Task: estimate the GW (G0W0@r2SCAN) result for Y<sub>4</sub>LaIn<sub>3</sub>O<sub>12</sub> (space group P-1).
Answer: theoretical energy band gap 4.38 eV

Q: What does HISS+SOC give for Pb3SnSeTe3 (space group P4/mmm) (+2% biaxial strain in the (001) plane)?
A: The theoretical energy band gap is 0.38 eV.